Computed values

Crystal; Space group; System; Theory; Result; measured
hcp elemental iron; P63/mmc, No. 194; +1% uniaxial strain along [1-100]; r2SCAN meta-GGA; mean strain normal to the load axis -0.218 %; -
HfZrAg; I4mm; -; DFT (PBEsol); E_f -0.1 eV atom⁻¹; -
rhombohedral Ga2TlKCl8; R-3, No. 148; -; r2SCAN+rVV10; "conduction-band effective mass parallel to the ab plane 0.81 mₑ; m_e* along c 2.2 mₑ"; -
wurtzite cadmium(II) selenide; P63mc, No. 186; -; r2SCAN+rVV10; E_f -0.7 eV atom⁻¹; formation enthalpy -143.1 kJ/mol (α, 298 K)
orthorhombic La3CP; Cmcm, No. 63; -; DFT (PBEsol); average volume per atom 23 Å³/atom; -
B2 TlMg; Pm-3m, No. 221; -; r2SCAN meta-GGA; density of states at the Fermi energy 0.34 per eV per atom; -
iridium monosilicide (010) (Pnma) grown on molybdenum disulfide (0001) (P63/mmc); -; -; r2SCAN+rVV10; "shortest interfacial contact distance 2.30 Å; interfacial dipole energy 0.15 eV"; -
monoclinic NpCa2Rb3S6; C2/m, No. 12; -; r2SCAN+rVV10; "effective mass of holes in the c direction 3.5 mₑ; hole effective mass perpendicular to the bc plane 6.9 mₑ; b-axis hole effective mass 19 mₑ"; -
Sc2RhIr; P4/mmm; -; r2SCAN meta-GGA; "spectral extent of optical hyperbolicity 0.00 eV; average interband dielectric loss factor ε″ over the 800–2500 nm band 54"; -
Ba3PbBi2O9; C2/m; -; r2SCAN meta-GGA; magnetic moment per atom 0.0 μ_B/atom; -
tetragonal CaCsI2Br; P4/mmm, No. 123; -; HSE06 hybrid DFT; "calculated smallest direct band-gap energy E_g,dir 5.21 eV; calculated energy gap including spin-orbit interaction 4.70 eV; calculated lowest direct energy gap with spin–orbit effects 4.86 eV"; -
tetragonal ScGeO; P4/nmm, No. 129; (100) surface plane, terminated by a half-occupied layer of ScGeO, with ScGeO beneath; r2SCAN meta-GGA; WF 3.8 eV; -